Simulation summary

tetragonal copper gold gallium selenide (CuAuGa2Se4) (I-42m, No. 121) was studied in r2SCAN meta-GGA, where its states at the Fermi level per eV per atom of its element (Cu 3d) equals 0.010, its states at the Fermi level per eV per atom of its element (Au 5d) equals 0.005, its states at the Fermi level per eV per atom of its element (Ga 4s) equals 0.00, its states at the Fermi level per eV per atom of its element (Ga 4p) equals 0.00 and its states at the Fermi level per eV per atom of its element (Se 4p) equals 0.006.